According to r2SCAN+rVV10 with HSE06 band edges, Mg-site Al in MgBeSn2As4 [I-4, No. 82] has a transition level above valence band (+1/0) of 1.26 eV and a transition level below conduction band (+1/0) of 0.01 eV.
At the r²SCAN level, Na3Th(PO4)(P2O7) [P-1, No. 2] shows a computed band gap of 5.75 eV.
At the r2SCAN+U+rVV10 shifted to the HSE06 gap level, BiFe2Si2O9 [P1, No. 1] shows a computed onset above band gap of 0.15 eV, an onset of direct absorption at 10 per μm of 3.15 eV, a direct absorption at 589 nm of 0.00 per μm and an efficiency of an ideal solar cell 0.5 μm thick by direct absorption of 15.0 %.
According to r2SCAN+U, the (10-10) surface of Mg2VO3 [P-3m1] (ending in MgO over VO) has a surface energy of 2.27 J/m2.
According to r²SCAN, Na3Ag2HP4O14 [P-1, No. 2] has an electron mass (along [110]) of 4.5 m_e.
At the r2SCAN+U level, strontium nickel niobate [P-3m1, No. 164] shows a net moment of 0.00 μB/atom.
At the r²SCAN level, Hf3TiN4 [Pm-3m, No. 221] shows a states at the Fermi level of 0.35 per eV per atom.
At the r2SCAN + SOC level, conduction electrons in sodium metathioborate [R-3c, No. 167] shows a Seebeck coefficient at 600 K (doping 1e+18 per cm³) of -762 μV/K, a Seebeck coefficient at 600 K (doping 1e+19 per cm³) of -564 μV/K, a Seebeck coefficient at 600 K (doping 1e+20 per cm³) of -365 μV/K and a Seebeck coefficient at 600 K (doping 1e+21 per cm³) of -162 μV/K.
According to HSE06 + SOC, p-type transport in tetradymite Bi2Te2S has a Seebeck coefficient at 600 K (doping 1e+19 per cm³) of 275 μV/K, a Seebeck coefficient at 600 K (doping 1e+20 per cm³) of 190 μV/K and a Seebeck coefficient at 600 K (doping 1e+21 per cm³) of 73 μV/K.
According to r²SCAN, TaRuPt2 [P4/mmm, No. 123] has a mean interband ε2 from 800 to 2500 nm of 32.
At the r²SCAN level, V4Mn3Ga [Pmmm, No. 47] shows a colour CIELAB (L*) of 75, a colour CIELAB (a*) of 1, a colour CIELAB (b*) of -2 and a colour CIELAB (C*) of 2.
At the r²SCAN level, Co2WAl [P4/mmm] shows a density of states within about 0.2 eV of the Fermi level of 0.376 states/eV per atom, a mean Fermi velocity of 4.557 10⁵ m/s, a shear modulus (Hill average) of 153.6 GPa, a Young's modulus (Hill average) of 382.8 GPa, an elastic constant C11 of 490.3 GPa and an elastic constant C12 of 120.2 GPa.
At the HSE level, Ga3AlPAs3 [P3m1, No. 156] (biaxially strained by +1% in the (0001) plane) shows a lowest optical phonon at the zone centre (negative if imaginary) of 53.30 cm⁻¹.
According to GGA-PBEsol, Fe5Rh [C2/m, No. 12] has a lowest optical phonon at the zone centre (negative if imaginary) of 156.9 cm⁻¹.
According to r2SCAN+U, CuMnTeO6 [Pc, No. 7] has an energy above hull of 11 meV/atom, a density of 6.10 g/cm³ and a formation energy with spin-orbit coupling of -1.276 eV/atom.
At the rVV10 level, IBr3 [P-1, No. 2] (at 1 GPa) shows a computed smallest direct gap of 0.627 eV.